First-principles data

Rh₃MnCa₂ (R3̄m, rhombohedral) | r²SCAN | bulk modulus 109 GPa